Simulation summary

| Formula | Symmetry | Functional | Onset of direct absorption at 1 per μm [eV] | Calculated onset above band gap [eV] | Onset of direct absorption at 10 per μm [eV] | Direct absorption at 589 nm [per μm] | Efficiency of an ideal solar cell 0.5 μm thick by direct absorption [%] |
|---|---|---|---|---|---|---|---|
| EuAt₂ | P3̄m1, #164 | r2SCAN+rVV10 shifted to the HSE06 gap | 3.00 | 0.01 | 3.04 | 0.00 | 4.6 |